Calculated properties

formula  symmetry  functional  result
Be11C4N2  R-3m  r2SCAN+rVV10  conventional cell volume (hexagonal axes, Z = 3) 361.6 Å³
ordered Ba0.5Sr0.5PdSiGe2  Amm2  SevenNet-0 (machine-learned potential)  cell volume V 417.6 Å³; number of atoms in the cell 20
ordered Si0.5Ge2.5C  P-42m  PET-OMat-S (machine-learned potential)  volume of the unit cell (8 atoms) 136.6 Å³
Cs2YbMgF6  Fm-3m  GGA-PBE  unit cell volume (Z = 4) 699.6 Å³
HfPdCoSi2  I-4m2  LAK  conventional cell volume (Z = 2) 146.5 Å³; volume per atom 14.65 Å³
beta-ZrSi  Cmcm  GGA-PBEsol  cell volume 137.9 Å³; number of formula units Z 4
K11Nb11V6O48  P-3m1  r2SCAN+rVV10  unit-cell volume 1082 Å³; number of formula units Z 1; volume per atom 14.24 Å³
ScTi2N  Cmmm  SOGGA11  unit-cell volume 125.0 Å³; number of formula units Z 2